DFT results

compound & space group & system & theory & Seebeck coefficient at 900 K (doping 1e+18 per cm³) [μV/K] & Seebeck coefficient at 900 K (doping 1e+19 per cm³) [μV/K] & Seebeck coefficient at 900 K (doping 1e+20 per cm³) [μV/K] & Seebeck coefficient at 900 K (doping 1e+21 per cm³) [μV/K] \\
\hline
TaNbO5 & Cc, #9 & electron carriers & r2SCAN + spin-orbit coupling & -733 & -535 & -340 & -164 \\